Calculated properties

r2SCAN+rVV10 predicts that the (101) surface plane of AlInSb₂ in I4̄2d, tetragonal (terminated by a half layer of Sb, with In beneath) has an outer atoms move out from slab middle (Sb) of -0.26 Å.
r2SCAN+rVV10 gives the (110) surface plane of As₂SeS₂ in P2₁/c, monoclinic (terminated by a half layer of S, with As, a half layer of S, As, S, As, a half layer of S and Se beneath) an outer atoms move out from slab middle (S) of -0.07 Å.
DFT-r2SCAN gives the (0001) surface plane of NbSc₆O₁₂ in R3̄, rhombohedral (terminated by 3 O, with 3 O and 3 Sc beneath) an outer atoms move out from slab middle (O) of -0.11 Å.
DFT-r2SCAN predicts that the (010) surface plane of MgSnN₂ (magnesium tin nitride) in Pna2₁, orthorhombic (MgSnN₂-terminated, with MgSnN₂, pattern: 1 of 2 that end so beneath) has an outer atoms move out from slab middle (N) of -0.01 Å, an outer atoms move out from slab middle (Mg) of -0.10 Å and an outer atoms move out from slab middle (Sn) of -0.21 Å.
DFT-r2SCAN predicts that the (010) surface plane of LaGe (lanthanum monogermanide) in Cmcm, orthorhombic (La-terminated, with 2 Ge beneath) has an outer atoms move out from slab middle (La) of -0.33 Å.
DFT-r2SCAN predicts that the (001) surface plane of NiSc₃C₄ in Immm, orthorhombic (Sc-terminated, with 2 C beneath) has an outer atoms move out from slab middle (Sc) of -0.08 Å.
DFT-r2SCAN gives the (001) surface plane of VYOSe₂ in C2/m, monoclinic (terminated by a half layer of V, with Se beneath) an outer atoms move out from slab middle (V) of -0.45 Å.
DFT-r2SCAN gives the (110) surface plane of perovskite-type Rh₃CeB (terminated by a half layer of Rh, with CeRhB beneath) an outer atoms move out from slab middle (Rh) of -0.28 Å.
r2SCAN+rVV10 gives the (001) surface of Sr5Sb3F in I4/mcm (ending in half a plane of SbF over 2 Sr) an outer atoms move out from slab middle (Sb) of -0.42 Å and an outer atoms move out from slab middle (F) of -0.10 Å.
DFT-r2SCAN predicts that the (111) surface plane of β-nickel monoaluminide (terminated by a half layer of Ni, with Al beneath) has an outer atoms move out from slab middle (Ni) of -0.32 Å.
DFT-r2SCAN gives the (101̄0) surface plane of CuLuO₂ in P6₃/mmc, hexagonal (CuO₂-terminated, with 2 Lu beneath) an outer atoms move out from slab middle (Cu) of -0.14 Å and an outer atoms move out from slab middle (O) of -0.11 Å.
r2SCAN+rVV10 gives the (10-10) surface of Eu4OBr6 in P63mc (ending in Br over 2 Br) an outer atoms move out from slab middle (Br) of 0.09 Å.
DFT-r2SCAN predicts that the (011) surface of YCo3P2 in Pmmn (ending in CoP over Co) has an outer atoms move out from slab middle (P) of -0.19 Å and an outer atoms move out from slab middle (Co) of -0.04 Å.
DFT-r2SCAN gives the (01-12) surface of AgMo6S8 in R-3 (ending in S over S and Mo) an outer atoms move out from slab middle (S) of 0.10 Å.
DFT-r2SCAN predicts that the (001) surface of Cu3Al in Pmmn (ending in 2 Cu over CuAl) has an outer atoms move out from slab middle (Cu) of -0.14 Å.
DFT-r2SCAN predicts that the (112̄0) surface plane of GaTi₆N in R3̄, rhombohedral (Ti-terminated, with Ti and Ti beneath) has an outer atoms move out from slab middle (Ti) of -0.20 Å.